Calculated properties

YbNi4Cd [F-43m], (110) surface, ending in half a plane of Ni over YbNi2Cd / DFT (r2SCAN) / surface energy 1.82 J/m2
Ag3Bi7S12 [C2/m] / DFT (r2SCAN) / formation energy -0.37 eV/atom
NbRhSn [F-43m] / DFT (r2SCAN) / vibrational free energy (50 K) 32 meV/atom / vibrational free energy (100 K) 29 meV/atom / vibrational free energy (200 K) 12 meV/atom / vibrational free energy (298 K) -16 meV/atom / vibrational free energy (600 K) -144 meV/atom / vibrational free energy (1000 K) -374 meV/atom
beta-CdUO4 / r2SCAN shifted to the HSE06 gap / refractive index at 589 nm (along a) 2.23 / refractive index at 589 nm (along b) 2.00 / refractive index at 589 nm (along c) 2.29
(H3O)2KAlF6 [Pa-3], at 300 K / DFT (r2SCAN) / isochoric heat capacity 2.34 MJ/(m³ K)
Ta3ZnC2 [P6_3/mmc] / DFT (r2SCAN) / nearest neighbours (Ta–C) 2.15 Å / nearest neighbours (Ta–Zn) 2.83 Å
La3NiAl5 [P-62m] / DFT (r2SCAN) / bulk modulus 64 GPa
Ca2CrO3Cl [P4/nmm] / r2SCAN+rVV10 / computed band gap 1.84 eV
BaMg3 [Cmcm] / DFT (r2SCAN) / reflectance (450 nm) 75 % / reflectance (550 nm) 72 % / reflectance (633 nm) 71 % / reflectance (650 nm) 70 %
orthorhombic perovskite AgNbO3 [Pbcm] / MPB, on r2SCAN with the gap of HSE06 / least pitch of two waveguides at 633 nm 746 nm
Ti4Cr2SiC5 [P63/mmc] / DFT (r2SCAN) / magnetic moment 0.33 μB/atom
AuPS2 [Cm] / r2SCAN+D3(BJ) (remark: doubtful) / electron effective mass 0.37 m_e